With DFT-r2SCAN, we obtain for YPtCuGa2 in P4/nmm a reflectivity (450 nm) of 41 %, a reflectivity (550 nm) of 58 %, a reflectivity (633 nm) of 65 % and a reflectivity (650 nm) of 66 %.